Simulation summary

| crystal | space group | case | theory | remark | result |
|---|---|---|---|---|---|
| trigonal CsK2Ho(PO4)2 | P-3m1 | Zr incorporated on the Ho sublattice | DFT-HSE06 | 4f levels left out | (+/0) level relative to the valence band maximum 5.03 eV; (+/0) level's depth below the conduction band minimum 1.77 eV; (0/-) level relative to the valence band maximum 6.33 eV; (0/-) level's depth below the conduction band minimum 0.47 eV |
| zinc-blende InP | F-43m | Mg on In's site next to Zn on In's site | DFT-HSE06 | - | (0/2-) level relative to the valence band maximum 0.17 eV; (0/2-) level's depth below the conduction band minimum 1.18 eV |
| orthorhombic Ta2Pd3Se8 | Pbam | Ta-on-Pd antisite defect, site 4g at 0.14 0.28 0 | r2SCAN with HSE06 band edges | further charges may be stable | (2+/+) level relative to the valence band maximum 0.14 eV; (2+/+) level's depth below the conduction band minimum 1.10 eV; (+/0) level relative to the valence band maximum 1.19 eV; (+/0) level's depth below the conduction band minimum 0.05 eV |
| Zn3Se2S | Cc | N on S's site | r2SCAN with HSE06 band edges | - | (0/-) level relative to the valence band maximum 0.09 eV; (0/-) level's depth below the conduction band minimum 2.59 eV |